[r2SCAN+U] BaNiO2 [Cmcm, no. 63]: isochoric specific heat at 298 K = 0.355 J/(g K)
[r2SCAN+rVV10] PO2F [P2_12_12_1, no. 19]: isochoric specific heat at 298 K = 0.770 J/(g K)
[DFT-r2SCAN] Rb2Cr2O7 [C2/c, no. 15]: isochoric specific heat at 298 K = 0.532 J/(g K)
[r2SCAN+U] Zn2CoTeO6 [C2/c, no. 15]: isochoric specific heat at 298 K = 0.457 J/(g K)
[r2SCAN+rVV10] KPb2Br5 [I4/mcm]: isochoric specific heat at 298 K = 0.230 J/(g K)
[r2SCAN+U] Ni9O10 [P-1, no. 2]: isochoric specific heat at 298 K = 0.542 J/(g K)
[DFT-r2SCAN] BaCuV2O7 [Pnma, no. 62]: isochoric specific heat at 298 K = 0.497 J/(g K)
[DFT-r2SCAN] NaTi2(PO4)3 [R-3c, no. 167]: isochoric specific heat at 298 K = 0.728 J/(g K)
[r2SCAN+U] CaFe2Si4O12 [C2, no. 5]: isochoric specific heat at 298 K = 0.678 J/(g K)
[DFT-r2SCAN] Li2UMo2O10 [P-1]: isochoric specific heat at 298 K = 0.466 J/(g K)
[DFT-r2SCAN] Na2HgO2 [I4/mmm, no. 139]: isochoric specific heat at 298 K = 0.388 J/(g K)
[r2SCAN+U] MgFeSn2O6 [P1, no. 1]: isochoric specific heat at 298 K = 0.460 J/(g K)